{"formula": "magnesium iron cobalt carbide (MgFe2CoC)", "sg": "P4/mmm, no. 123", "xc": "DFT-r2SCAN", "density [g/cm3]": 5.93}
{"formula": "Ni2PdPt3", "sg": "P4/mmm", "xc": "DFT-r2SCAN", "electronic density of states at the Fermi level N(E_F) [per eV per atom]": 0.84}
{"formula": "double perovskite Ba2CaIrO6", "xc": "DFT-r2SCAN", "remark": "without LO-TO splitting", "highest optical phonon frequency at Γ [cm⁻¹]": 775}
{"formula": "Cd6S5Se", "sg": "P31m, no. 157", "xc": "DFT-PBEsol", "lowest optical phonon frequency at Γ (imaginary shown as negative) [cm⁻¹]": 39.98}
{"formula": "yttrium zirconium silicide (YZr2Si2)", "sg": "P4/mbm, no. 127", "xc": "DFT-r2SCAN", "Bader volume averaged over Y sites [Å^3]": 16.6, "Bader volume averaged over Zr sites [Å^3]": 17.9, "Bader volume averaged over Si sites [Å^3]": 23.7}
{"formula": "Mo(110)/baddeleyite-type HfO2(001) interface", "xc": "r²SCAN+rVV10", "remark": "this method failed a lab check: a work of adhesion's change between two substrates", "interface separation energy [J/m^2]": 2.21, "adhesion work (no more than twice the surface energy of the metal) [J/m^2]": 2.21, "Young contact angle θ_Y [degrees]": 110}
{"formula": "lanthanum platinum niobium oxide (LaPtNbO6)", "sg": "P2_1/c, no. 14", "xc": "DFT-r2SCAN", "density [g/cm3]": 7.50, "energy of cohesion [eV/atom]": 6.12}
{"formula": "intermetallic Ti3Mn", "sg": "Immm, no. 71", "xc": "DFT-PBEsol", "ΔH_f [eV/atom]": -0.2}
{"formula": "KBrF2", "sg": "P6_3/mmc, no. 194", "case": "at the lattice parameters of RbBrF2", "xc": "rSCAN", "theoretical E_gap [eV]": 3.2}
{"formula": "tetragonal BaWO4(001) grown on tetragonal PbTiO3(100)", "xc": "r²SCAN+rVV10", "work of separation per unit area [J/m^2]": 1.16, "shortest interatomic distance across the interface [Å]": 2.15, "interfacial dipole shift [eV]": -0.306}
{"formula": "PbY2Si2Se8", "sg": "Cc", "xc": "r²SCAN+rVV10", "G [GPa]": 16, "E [GPa]": 42}
{"formula": "ZnRhTeO6", "sg": "P-31c, no. 163", "xc": "DFT-r2SCAN", "zinc 3d density of states at the Fermi energy per eV per zinc atom": 0.030, "rhodium 4d density of states at the Fermi energy per eV per rhodium atom": 1.72, "tellurium 5s density of states at the Fermi energy per eV per tellurium atom": 0.016, "tellurium 5p density of states at the Fermi energy per eV per tellurium atom": 0.031, "oxygen 2p density of states at the Fermi energy per eV per oxygen atom": 0.27}